According to r2SCAN+rVV10, monolayer MoSSe (S side down) in contact with Rh(110) has a rigid work of separation of 1.738 J/m^2, an interfacial separation d_int of 2.077 angstrom and a contact work function of 4.588 eV.

At the r2SCAN+rVV10 level, C13H7F4N (Pc) shows a ΔE(VB1–VB2) of 0.00 eV.

At the DFT-r2SCAN level, MgHfO3 (magnesium hafnate) (R3c, #161) shows a mh* (Fröhlich model) of 3.7 m₀ and an electron Fröhlich mass of 0.80 m₀.

At the HSE06 with spin–orbit coupling level, electrons in CdSnAsP (Cc) shows a Seebeck coefficient at 900 K and a carrier concentration of 1e+18 cm⁻³ of -293 uV/K and a Seebeck coefficient at 900 K and a carrier concentration of 1e+19 cm⁻³ of -133 uV/K.